DFT results

| formula | symmetry | case | method | remark | result |
|---|---|---|---|---|---|
| Ca<sub>2</sub>ZnN<sub>2</sub> | I4/mmm | - | PBEsol | - | lowest ω<sub>opt</sub>(Γ) (< 0 if imaginary) 163.1 cm⁻¹; lattice thermal conductivity at room temperature, averaged over x, y and z 11.23 W m⁻¹ K⁻¹; phonon thermal conductivity κ<sub>ph</sub> in the plane normal to c at room temperature 9.858 W m⁻¹ K⁻¹; c-axis component of the lattice thermal conductivity tensor at room temperature 13.96 W m⁻¹ K⁻¹; lattice thermal conductivity (κ<sub>xx</sub> + κ<sub>yy</sub> + κ<sub>zz</sub>)/3 at room temperature with one isotope per element 11.96 W m⁻¹ K⁻¹ |
| SnPb<sub>2</sub>CGe<sub>2</sub>(100) slab | I-4m2 | 4.2 Å film | PBEsol | doubtful | N(E) within ~0.2 eV of E<sub>F</sub> 0.079 states/eV per atom |
| B<sub>3</sub>P<sub>2</sub>Sb | I-4m2 | - | HSE06@PBE | - | theoretical E<sub>g</sub>^dir 1.147 eV |
| Tl<sub>2</sub>HgGeS<sub>4</sub> | I-42m | - | r2SCAN | - | formation enthalpy -0.42 eV/atom |